| Crystal | Symmetry | System | Method | Remark | Result | observed |
|---|---|---|---|---|---|---|
| Sr4HfO6 | R-3c | - | r²SCAN0 | - | ΔHf -3.22 eV/atom | - |
| Cr(110) on top of YVO₄(100) (zircon structure) | - | - | r²SCAN+rVV10 | this method failed a lab check: a work of adhesion's change between two substrates | interface separation energy 1.46 J m⁻²; W_adh (upper limit 2 × metal surface energy) 1.46 J m⁻²; equilibrium wetting angle θeq 122 ° | - |
| NbO₄Ru | I4₁md | neutral Nb monovacancy, niobium chemical potential at its upper limit | r²SCAN | - | unrelaxed formation energy E_f 12.12 eV; variation of the total magnetic moment -3 μ_B | - |
| C24H18N4 | P-1 | - | r²SCAN+rVV10 | - | shortest C–H distance 1.08 Å; shortest C–N distance 1.29 Å; NN C–C separation 1.39 Å | - |
| caesium hexafluorohafnate | P3̄m1 | - | r²SCAN | - | bulk modulus B 24.6 GPa | - |
| Al₂MnRh₃ | P4/mmm | - | r²SCAN | - | ε2^inter(3 eV) 11; ε2^inter(5 eV) 7.1 | - |
| M-type lutetium orthotantalate | C2/c | - | HSE | - | calculated band gap 5.75 eV | - |
| hexagonal delafossite CuO₂Sc | - | +2.25% shear, axes [0001] and [112̄0] | r²SCAN | - | calculated band gap 2.62 eV | unstrained CuO2Sc (phase not stated): optical gap = 3.3 eV |
| BF₆InMn | C2 | - | HSE | - | calculated minimum direct band gap 4.71 eV | - |
| LaPS | Pnma | - | r²SCAN shifted to the HSE06 gap | - | zero-frequency electronic refractive index 2.98; clamped-ion dielectric permittivity ε(∞) 8.89; index of refraction n for 589 nm light 3.30; long-wavelength Δn 0.150; birefringence value (Δn) at λ = 589 nm 0.510; threshold energy for direct absorption of 1 per micrometer 1.49 eV | - |
| 3C-carborundum | F4̄3m | P-for-C substitution | DD-RSH-CAM | further charges may be stable | trap depth Ec − Et (0/+) 0.04 eV | SiC (6H, P63mc): defect level below the conduction band = 110 meV (for P, donor, cubic sites, electrical measurements) |
| Sb₄Se₃ | R3̄m | hole transport | r²SCAN+SOC | The undoped crystal's own electrons and holes change the coefficient by 10 μV/K or more up to 10¹⁹ per cm³ at 300 K, up to 10²⁰ at 600 K and up to 10²⁰ at 900 K, and the second set's often at heavier doping and lower temperature too. Those values, of which some even have their sign reversed, hang on the gap, and on giving electrons and holes the same relaxation time. r2SCAN usually makes a gap too narrow. HSE06 gives these bands a gap of 0.04 eV | thermopower at 300 K for a doping level of 1e+18 cm⁻³ 77 μV/K; thermopower at 300 K for a doping level of 1e+19 cm⁻³ 149 μV/K; thermopower at 300 K for a doping level of 1e+20 cm⁻³ 71 μV/K; thermopower at 300 K for a doping level of 1e+21 cm⁻³ 14 μV/K | - |
| AgCl₆LiRh | P3̄1c | - | r²SCAN | - | density of electronic states at εF 0.45 per eV per atom | - |
| Co₃Fe₂Mn₂Ni₉ | Pmm2 | Pd-for-Ni substitution (site 9 of 9), with 5.56% palladium | r²SCAN | doubtful: differences from other cells or methods may come from unequal k-meshes, smearings or other settings | total spin magnetic moment of the cell 49.02 μ_B | - |
| CoMoNbTi | F4̄3m | - | r²SCAN | - | wavelength of the reflectance dip 670 nm; reflectance at the dip minimum 59 % | - |
| AuBa₂In₇ | P4̄m2 | - | r²SCAN | - | CIELAB lightness L* 81; a* coordinate in CIELAB color space 1; CIELAB yellow-blue coordinate b* -2; CIELAB chroma C* 2 | - |
| Ba₂O₈Sn₃ | C2/m | H interstitial | r²SCAN with HSE06 band edges | further charges may be stable | unpaired electron count at charge +1 0.00; unpaired electron count at charge 0 1 | - |
| Cl₄CoTl | P1̄ | - | r²SCAN+U+rVV10 | - | hull distance 160 meV per atom; calculated density 4.04 g/cm3; heat of formation with spin-orbit effects included -0.828 eV/atom | - |
| BiCa₂F | P2₁/c | O-for-F substitution, in the growth environment that most promotes this defect | r²SCAN+rVV10 with HSE06 band edges | further charges may be stable | defect formation energy with EF halfway between the VBM and CBM 0.34 eV | - |
| F₆VY | Fm3̄m | - | r²SCAN+U | - | valence band edge splitting ΔEv between spin channels 3.41 eV; CBM offset between the two spin channels 1.21 eV | - |
| amorphous Ni44Ti27Al19P10 | - | - | r²SCAN | a learned potential made the glass; some cells are partly ordered; this method failed its lab check | κ_total(600 K) 8.03 W/mK | - |
| C₂H₁₂Fe₂N₂O₁₀P₂ | P2₁/c | - | r²SCAN+U+rVV10 | - | elastic stiffness C11 97.9 GPa; elastic stiffness C12 37.3 GPa; elastic stiffness C13 43.5 GPa; elastic stiffness C22 103 GPa; elastic stiffness C23 40.9 GPa; elastic stiffness C33 113 GPa | - |
| C8H20Br4N2Pb | P21/c | - | r²SCAN+rVV10 shifted to the HSE06 gap | - | threshold energy for direct absorption of 1 per micrometer 3.31 eV; calculated energy difference ΔE (absorption onset minus band gap) 0.00 eV; threshold energy for direct absorption of 10 per micrometer 4.09 eV; linear absorption coefficient (direct transitions, 589 nm) 0.00 per μm; ideal PCE at 0.5 μm absorber thickness (direct transitions only) 2.1 % | - |
| Fe2Ni7 | P-31m | - | r²SCAN | - | ⟨q_Bader⟩(Fe) 0.37 e; ⟨q_Bader⟩(Ni) -0.10 e | - |